First-principles data

1. CN2Zr3 (P-3m1): SCAN unit cell volume (Z = 1) 74.30 Å³
2. Gd3CrS6 (C2/m): PBE volume of the conventional unit cell 429.4 Å³, number of atoms in the cell 20
3. lanarkite-type dilead molybdate: PBEsol unit cell volume 552.3 Å³, number of atoms in the cell 32
4. Al5CoPdSr (Imm2): r2SCAN+rVV10 unit cell volume (16 atoms) 288.5 Å³